r2SCAN meta-GGA run on beta-vanadium oxyphosphate, absolute temperature 300 K finished: frequency below which heat is carried (50%) = 76 cm-1, frequency below which heat is carried (90%) = 344 cm-1
r2SCAN meta-GGA run on Sm3NiAlS7 (space group P63), absolute temperature 600 K finished: frequency below which heat is carried (50%) = 35 cm-1, frequency below which heat is carried (90%) = 84 cm-1
r2SCAN+U run on PrCrO3 (space group Pnma), at 600 K finished: frequency below which heat is carried (50%) = 59 cm-1, frequency below which heat is carried (90%) = 272 cm-1
r2SCAN meta-GGA run on TmAl3(BO3)4 (space group R32), at 600 K finished: frequency below which heat is carried (50%) = 125 cm-1, frequency below which heat is carried (90%) = 374 cm-1
r2SCAN+U run on Sr3YFeO6 (space group R-3c), at 300 K finished: frequency below which heat is carried (50%) = 71 cm-1, frequency below which heat is carried (90%) = 223 cm-1
r2SCAN meta-GGA run on ordered Ga0.5Al1.5O3 (space group R-3), absolute temperature 600 K finished: frequency below which heat is carried (50%) = 114 cm-1, frequency below which heat is carried (90%) = 390 cm-1
r2SCAN meta-GGA run on BaTi4(PO4)6 (space group R-3), absolute temperature 300 K finished: frequency below which heat is carried (50%) = 87 cm-1, frequency below which heat is carried (90%) = 304 cm-1
r2SCAN+rVV10 run on barium hexathiodiphosphate(IV) (space group P21/c), absolute temperature 600 K finished: frequency below which heat is carried (50%) = 28 cm-1, frequency below which heat is carried (90%) = 66 cm-1